DFT results

Formula	Symmetry	Functional	Result	experiment
RuSi2	Cmce	GW (G0W0 from r2SCAN)	calculated smallest direct band-gap energy Eg,dir 1.01 eV; Z_VBM 0.79; QP renormalization factor Z_CBM 0.78; calculated minimum direct band gap with spin-orbit coupling 1.01 eV	-
KCm₂NbO₆	C2/m	HSE06 hybrid DFT	calculated smallest direct band-gap energy Eg,dir 4.21 eV; bandgap calculated with spin–orbit coupling (SOC) 3.92 eV	-
Zn₂SiTe₄	I4̄2m	r2SCAN+rVV10	calculated smallest direct band-gap energy Eg,dir 1.86 eV; bandgap calculated with spin–orbit coupling (SOC) 1.28 eV	-
Ni(C₂H₈N₂)(C₂O₄)	C2/m	HSE06 hybrid DFT	calculated smallest direct band-gap energy Eg,dir 4.11 eV	-
perovskite potassium magnesium hydride	-	HSE06 hybrid DFT	calculated smallest direct band-gap energy Eg,dir 5.92 eV	-
BaBi2O6	P-31m	HSE06 hybrid DFT	calculated smallest direct band-gap energy Eg,dir 2.85 eV; bandgap calculated with spin–orbit coupling (SOC) 2.84 eV	optical gap = 1.93 eV (diffuse reflectance)
CsAgCl₄	C2/c	HSE06 hybrid DFT	calculated smallest direct band-gap energy Eg,dir 2.19 eV	-
MgZrO3	R-3	r2SCANh	calculated smallest direct band-gap energy Eg,dir 6.05 eV; bandgap calculated with spin–orbit coupling (SOC) 6.03 eV; crystal density 4.71 g/cm³; formation energy with respect to competing phases 75 meV atom⁻¹	-